Calculated properties

Within GGA-PBEsol, Zn2SSe (P3m1) is found to have a unit-cell volume of 249.6 Å³ and a number of formula units Z of 3.

Within r²SCAN, MoPd2Pt (I4/mmm) is found to have a cell volume V of 119.4 Å³ and a number of atoms in the cell of 8.

Cu4SnP4 (P-43m) was studied in PET-MAD-S 1.6 (machine-learned potential), where its unit cell volume equals 163.7 Å³ and its number of atoms in the cell equals 9.

KTaO3 (C2/m) was studied in r²SCAN, where its unit cell volume equals 630.8 Å³ and its number of formula units Z equals 8.

Within GGA-PBEsol, AgPS (Pnma) is found to have a cell volume (Z = 4) of 240.9 Å³ and a volume per atom of 20.07 Å³.

Within r²SCAN, Ba2GaTaO6 (Fm-3m) is found to have a volume of the conventional unit cell of 525.7 Å³ and a number of formula units Z of 4.

Within SOGGA, MgPt2In (P4/mmm) is found to have a volume of the conventional unit cell of 65.22 Å³ and a number of atoms in the cell of 4.

Within PET-OMAD-S+D3(BJ) (machine-learned potential), GaAl2Sb3 (P3m1) is found to have a unit cell volume (Z = 1) of 167.8 Å³.

Cs2RbSbF6 (Fm-3m) was studied in SOGGA, where its conventional cell volume (40 atoms) equals 898.0 Å³ and its volume per atom equals 22.45 Å³.

AsGa3N4 (R3m) was studied in GGA-PBEsol, where its unit cell volume (hexagonal axes, Z = 3) equals 296.9 Å³.

cubic Laves phase CaPt2 was studied in GGA-PBEsol, where its cell volume equals 439.6 Å³, its number of formula units Z equals 8 and its volume per atom equals 18.32 Å³.

PtTe (P63/mmc) was studied in optB88-vdW, where its conventional cell volume (Z = 2) equals 92.35 Å³ and its volume per atom equals 23.09 Å³.

Within GGA-PBEsol, ordered Ge0.25Si0.75 (Cmcm) is found to have a cell volume of 332.2 Å³, a number of atoms in the cell of 16 and a volume per atom of 20.76 Å³.

PbHgO3 (R3c) was studied in r²SCAN, where its cell volume V (hexagonal axes) equals 422.7 Å³, its number of atoms in the cell equals 30 and its volume per atom equals 14.09 Å³.

Within GGA-PBEsol, Zr2O (P-3m1) is found to have a unit cell volume of 47.21 Å³, a number of formula units Z of 1 and a volume per atom of 15.74 Å³.

Within mBEEF, NpP (Pm-3m) is found to have a volume of the unit cell of 37.36 Å³, a number of atoms in the cell of 2 and a volume per atom of 18.68 Å³.

Ba2YPaO6 (R-3) was studied in r²SCAN, where its unit cell volume (hexagonal axes) equals 502.5 Å³ and its number of atoms in the cell equals 30.

Within HSE, SrAuPtSi2 (I-4m2) is found to have a unit cell volume of 190.8 Å³ and a number of atoms in the cell of 10.

Within MS2, ordered Mg0.5Zn0.5O (P-4m2) is found to have a cell volume V (8 atoms) of 94.57 Å³.

Within r²SCAN, Ca2CdAs2 (Cmc21) is found to have a cell volume V (Z = 4) of 509.6 Å³ and a volume per atom of 25.48 Å³.

Within r2SCAN+rVV10, Ge3As2Te2 (R-3m) is found to have a cell volume (hexagonal axes) of 543.7 Å³, a number of formula units Z of 3 and a volume per atom of 25.89 Å³.

Within r2SCAN+rVV10, BeHgZn3S3Te2 (Cm) is found to have a volume of the conventional unit cell of 450.4 Å³ and a number of formula units Z of 2.

Within AM05, CdS (P63mc) is found to have a cell volume V (12 atoms) of 296.5 Å³.

NaMgSb (F-43m) was studied in GGA-PBEsol, where its volume of the unit cell equals 331.0 Å³ and its number of formula units Z equals 4.

Within SevenNet-0 (machine-learned potential), Sr2SnO4 (Cmce) is found to have a cell volume (28 atoms) of 431.4 Å³.

Within r²SCAN, NbWHfC3 (P3m1) is found to have a conventional cell volume of 84.94 Å³, a number of formula units Z of 1 and a volume per atom of 14.16 Å³.

MgHg4Se2Te3 (R3m) was studied in AM05, where its unit cell volume (hexagonal axes) equals 973.9 Å³, its number of formula units Z equals 3 and its volume per atom equals 32.46 Å³.

ordered In0.6Al0.4P0.6Sb0.4 (R3m) was studied in HSE, where its conventional cell volume (hexagonal axes) equals 809.9 Å³ and its number of atoms in the cell equals 30.

Within GGA-PBEsol, ordered Cd0.2Hg0.4Zn0.4S (R3m) is found to have a volume of the conventional unit cell (hexagonal axes, 30 atoms) of 679.7 Å³.

Within r2SCAN+rVV10, Ag3RuCl6 (R3) is found to have a unit cell volume (hexagonal axes) of 652.5 Å³ and a number of formula units Z of 3.

Within r²SCAN, TaTi3Co2 (Fmm2) is found to have a cell volume V (Z = 4) of 355.0 Å³ and a volume per atom of 14.79 Å³.

Within r²SCAN, Sr2BiNiO6 (I4/m) is found to have a unit cell volume of 518.0 Å³ and a number of formula units Z of 4.